First-principles data

At the DFT (r2SCAN) level, Ba4PI4Br (C2/m) (ε_biax = +1.6% in the (100) plane) shows a longest distance from I to its first shell of neighbours of 3.636 Å and a strain normal to the (100) plane of -0.496 %.